First-principles data

HSE predicts that Fe(In) in glassy InGaZnO4 (remark: this method missed its lab check; a learned potential made the glass; only 3 of 6 sites gave a value) has a standard deviation over sites of the vertical level above valence band (charge 0 to +1) of 0.14 eV.
HSE predicts that Ga on Ta's site in amorphous Ta2O5 (remark: this method missed its lab check; a learned potential made the glass; only 3 of 6 sites gave a value) has a standard deviation over sites of the vertical level above valence band (charge -4 to -3) of 0.15 eV.